Computed values

According to r2SCAN+rVV10, a neutral Pb-on-S antisite (site 1 of 2) in Pb8S4SeTe3 (P-1) (32-atom cell, from the pure elements) (remark: doubtful: it includes the strain energy of another functional's geometry) has an E_f of 3.02 eV.

According to r2SCAN+rVV10 shifted to the HSE06 gap, SrBi2O4 (R-3m) has an ordinary refractive index at 589 nm of 2.29 and a n (E ∥ c, λ = 589 nm) of 2.12.